HSE06 hybrid DFT gives the GdSr2SbO6 (001) surface [P2_1/c] (terminated by O over 2 Sr, from the bulk band edges) a surface electron affinity of -0.31 eV.
r2SCAN meta-GGA gives the NbEuNaKO5 (001) surface [P4/nmm] (terminated by a half layer of K over O, from the bulk band edges) a surface electron affinity of 3.17 eV.
HSE06 hybrid DFT gives the HgAg2I4 (110) surface [I-4] (terminated by a half layer of AgI2 over I, from the bulk band edges) a surface electron affinity of 4.70 eV.
r2SCAN+U gives the CoSr2Si2O7 (100) surface [P-42_1m] (terminated by O over Sr, from the bulk band edges) a surface electron affinity of 2.23 eV.
r2SCAN meta-GGA gives the α-cristobalite SiO2 (001) surface [P4_12_12] (12.3 Å thick layer) a surface electron affinity of 3.95 eV. In experiments on SiO2 (phase not stated), the surface electron affinity is 0.9 eV.
HSE06 hybrid DFT gives the Zn3As2O8 (011) surface [P2_1/c] (terminated by O (out of AsO) over Zn, O, As (out of AsO) and O, from the bulk band edges) a surface electron affinity of 4.64 eV.
r2SCAN meta-GGA predicts that the La2Si3O9 (10-11) surface [P6_3/m] (terminated by SiO over O, from the bulk band edges) has a surface electron affinity of 1.76 eV.
HSE06 hybrid DFT gives the (11-2) surface of AsTeSe [C2/m] (ending in AsTeSe over AsTeSe, from the bulk band edges) a surface electron affinity of 4.34 eV.
HSE06 hybrid DFT gives the TiCu4Se4 (001) surface [I-42m] (terminated by a half layer of Cu over 2 Se, from the bulk band edges) a surface electron affinity of 2.47 eV.
HSE06 hybrid DFT gives the (011) surface of NaTbP2S6 [P-1] (ending in S over Na, from the bulk band edges) (remark: 4f levels left out) a surface electron affinity of 2.89 eV.
HSE06 hybrid DFT predicts that the beta-NiO2H2 (01-13) surface (terminated by H (out of NiH2) over O, NiH (out of NiH2) and O, from the bulk band edges) has a surface electron affinity of 0.19 eV.
r2SCAN meta-GGA gives the Sr3BCNCl2 (100) surface [Pnma] (terminated by Cl over Cl, from the bulk band edges) a surface electron affinity of 2.37 eV.